{"formula": "ScSb3Te6", "sg": "R-3m, no. 166", "case": "H_i, in the growth limit that most favours this defect", "xc": "r²SCAN+rVV10 with HSE06 band edges", "formation energy with Fermi level in mid gap [eV]": 1.54}
{"formula": "AgTaO3", "sg": "R-3c, no. 167", "case": "Ta-site vanadium", "xc": "DFT-HSE06", "transition level above valence band (+3/+2) [eV]": 0.44, "transition level below conduction band (+3/+2) [eV]": 2.93, "transition level above valence band (+2/+1) [eV]": 0.68, "transition level below conduction band (+2/+1) [eV]": 2.69, "transition level above valence band (+1/0) [eV]": 0.69, "transition level below conduction band (+1/0) [eV]": 2.68}
{"formula": "K2TaCl4F2", "sg": "C2/m, no. 12", "xc": "r²SCAN+rVV10", "electron density of states mass [m_e]": 8.7, "effective density of conduction states at 300 K [per cm³]": 6.4e+20, "distance to the next conduction band of its spin [eV]": 0.00, "hole mass [m_e]": 44, "hole density of states mass [m_e]": 21, "effective density of valence states at 300 K [per cm³]": 2.4e+21}
{"formula": "Au5Zn2Al3", "sg": "P-1, no. 2", "xc": "DFT-r2SCAN", "states at Fermi level with spin-orbit coupling [per eV per atom]": 0.27}